First-principles data

Within DFT-PBEsol, ZnRb2F6 (No. 225) is found to have a conventional cell volume (36 atoms) of 600.1 Å³.
Within DFT-r2SCAN, TlI3 (C2/m) is found to have a unit cell volume (16 atoms) of 715.0 Å³.
Cu2ZrSn (P63/mmc) was studied in DFT-r2SCAN, where its unit cell volume equals 134.6 Å³ and its number of formula units Z equals 2.
Al4InP4As (No. 160) was studied in DFT-r2SCAN, where its volume of the unit cell (hexagonal axes) equals 659.6 Å³ and its number of atoms in the cell equals 30.
NbTlBa2O6 (No. 225) was studied in DFT-PBEsol, where its volume of the unit cell equals 590.9 Å³, its number of formula units Z equals 4 and its volume per atom equals 14.77 Å³.
GaIn2Sc5N8 (No. 8) was studied in PET-OMAD-S+D3(BJ) (machine-learned potential), where its volume of the unit cell equals 353.0 Å³ and its number of formula units Z equals 2.
Within DFT-PBEsol, SiTe2 (No. 140) is found to have a volume of the conventional unit cell of 299.5 Å³, a number of formula units Z of 4 and a volume per atom of 24.96 Å³.
Within r²SCAN+rVV10, ErLa2Rb3Se6 (No. 12) is found to have a volume of the unit cell (Z = 2) of 773.8 Å³.
RhInZnO4 (No. 74) was studied in DFT-r2SCAN, where its volume of the conventional unit cell equals 331.5 Å³, its number of formula units Z equals 4 and its volume per atom equals 11.84 Å³.
K2O2 (No. 71) was studied in DFT-r2SCAN, where its cell volume equals 151.5 Å³ and its number of atoms in the cell equals 8.
Within r²SCAN+D4, As4Se3 (R-3m) is found to have a cell volume (hexagonal axes) of 962.8 Å³ and a number of atoms in the cell of 42.
HfTiTa2Si8 (P2) was studied in DFT-PBEsol, where its cell volume (12 atoms) equals 174.4 Å³.
Within DFT-PBE, L10 PtNi (No. 123) is found to have a volume of the unit cell of 26.77 Å³ and a number of atoms in the cell of 2.
Within r²SCAN+U+rVV10, V2Cs3Cl9 (No. 194) is found to have a unit cell volume of 794.4 Å³, a number of formula units Z of 2 and a volume per atom of 28.37 Å³.
beta-BiI (C2/m) was studied in rev-vdW-DF2, where its volume of the conventional unit cell (Z = 8) equals 647.9 Å³.
Within DFT-PBEsol, Hf3CuAl3Si2 (P-62m) is found to have a unit cell volume of 143.3 Å³ and a number of formula units Z of 1.
AgLa2Mg3 (No. 25) was studied in HSE03, where its cell volume (6 atoms) equals 164.6 Å³.
Within DFT-r2SCAN, CuBiBr4 (No. 88) is found to have a cell volume V (24 atoms) of 661.7 Å³.
GaSn2O6B (No. 7) was studied in r²SCAN+rVV10, where its unit cell volume equals 460.8 Å³, its number of formula units Z equals 4 and its volume per atom equals 11.52 Å³.
Within MACE-MPA-0 (machine-learned potential), TaHfSi2C4 (No. 156) is found to have a unit-cell volume of 102.3 Å³, a number of formula units Z of 1 and a volume per atom of 12.79 Å³.
GaIn2As2Sb (No. 156) was studied in MACE-MPA-0 (machine-learned potential), where its unit cell volume (6 atoms) equals 179.7 Å³.
Within DFT-HSE06, Ba6Mo2N6O (R-3) is found to have a cell volume (hexagonal axes, 45 atoms) of 1000 Å³ and a volume per atom of 22.23 Å³.
Within DFT-r2SCAN, In6Ga6As11P (Amm2) is found to have a unit cell volume (Z = 2) of 1275 Å³.
Ti2SnGeO8 (Cmmm) was studied in DFT-PBEsol, where its cell volume (24 atoms) equals 254.2 Å³ and its volume per atom equals 10.59 Å³.
MnFe (No. 123) was studied in CHGNet 0.3.0 (machine-learned potential), where its unit cell volume (2 atoms) equals 21.09 Å³.
Within PET-MAD-S 1.6 (machine-learned potential), Sc3In (Pm-3m) is found to have a volume of the unit cell of 92.90 Å³, a number of formula units Z of 1 and a volume per atom of 23.23 Å³.
HgZnSSe (No. 9) was studied in DFT-r2SCAN, where its unit-cell volume equals 385.8 Å³ and its number of formula units Z equals 4.
Within DFT-r2SCAN, NbRbO3 (No. 99) is found to have a volume of the conventional unit cell of 81.07 Å³ and a number of atoms in the cell of 5.
Within DFT-PBE, Zr2Ag3F14 (No. 12) is found to have a volume of the unit cell (38 atoms) of 605.7 Å³.
Mo2NiAl3 (R-3m) was studied in DFT-PBEsol, where its unit cell volume (hexagonal axes, Z = 3) equals 245.0 Å³ and its volume per atom equals 13.61 Å³.
Within DFT-r2SCAN, KLa2MnO5 (Immm) is found to have a volume of the unit cell (18 atoms) of 276.0 Å³.
WC-type ZrS (P-6m2) was studied in DFT-PBEsol, where its unit cell volume (2 atoms) equals 34.60 Å³ and its volume per atom equals 17.30 Å³.